First-principles data

| compound | space group | case | functional | remark | conduction-band effective mass [mₑ] |
|---|---|---|---|---|---|
| Sr₂Cu(PO₄)₂ | C2/m | - | r2SCAN | - | 13.00 |
| InBN₂ | P3m1 | - | HSEsol | - | 0.24 |
| C₁₄H₁₈BrF₂NO₃ | P2₁ | - | r2SCAN+rVV10 | - | 7.30 |
| C14H10FNOS | P-1 | - | r2SCAN+rVV10 | - | 33.00 |
| InTlF6 | R-3 | on the lattice of InRhF6 | PBEsol | - | 0.48 |
| sodium niobium tungsten oxide (NaNbWO₆) | P-42₁m | biaxial ε_∥ = +1%, (001) plane | r2SCAN | doubtful | 0.90 |
| C₈H₁₂O₆P₂ | P2₁/c | - | r2SCAN+rVV10 | - | 4.10 |
| sodium thorium tin selenide (Na₂ThSnSe₄) | P2/m | - | r2SCAN+rVV10 | - | 0.96 |
| lithium barium strontium phosphide (Li₄Ba₂SrP₄) | Immm | - | r2SCAN | - | 0.55 |
| C28H16Cd2N4O8 | P-1 | - | r2SCAN+rVV10 | - | 4.20 |
| K2TlAuCl6 | P-1 | - | r2SCAN+rVV10 | - | 0.39 |
| Mg₂Be₃S₄Se | Imm2 | - | PBEsol | - | 0.44 |
| ordered NBr₀.₅Cl₀.₅ | C2/c | - | r2SCAN+rVV10 | - | 9.70 |
| Rb3KTl4Cl8 | R-3m | - | r2SCAN+rVV10 | - | 0.51 |
| YAlGeO₅ | Pbam | - | PBEsol | - | 0.45 |
| InAl₂PAs₂ | I-4m2 | - | r2SCAN | doubtful | 0.16 |
| BiCmTe3 | R3m | - | r2SCAN+rVV10 | - | 0.90 |
| ordered Sn₀.₅Ge₀.₅Te | Pm | - | r2SCAN+rVV10 | - | 0.20 |
| BeCN₂ | I-42d | biaxial ε_∥ = +1.5%, (001) plane | PBEsol | - | 0.92 |
| francium calcium bromide (Fr₄Ca₃Br₁₀) | I4/mmm | - | r2SCAN+rVV10 | - | 0.40 |
| Tm3AuO6 | P-1 | - | r2SCAN | - | 2.10 |
| sodium cerium uranium selenide (Na₃Ce₂USe₆) | C2/m | - | r2SCAN+rVV10 | - | 0.77 |
| Na-Li-Ca-Bi compound Na₂Li₂CaBi₂ | R-3m | - | SCAN+rVV10 | - | 0.07 |
| francium manganese oxide (Fr₃MnO₄) | Imm2 | - | r2SCAN+U+rVV10 | - | 11.00 |